DFT-HSE06 run on Sr2Rh3Sb4 [Fmmm], (001) surface, 13.3 Å film (remark: doubtful: it includes the strain energy of another functional's geometry) finished: surface energy = 0.2 J/m2
DFT-r2SCAN run on (1 0 1) CrB-type ScSi surface finished: surface energy = 1.3 J/m2
DFT-r2SCAN run on (011̄2) BeSiO₃ surface [R3̄c] finished: surface energy = 1.0 J/m2
DFT-PBEsol run on (112̄2) Pt₂ZrAl surface [P6₃/mmc] finished: surface energy = 2.2 J/m2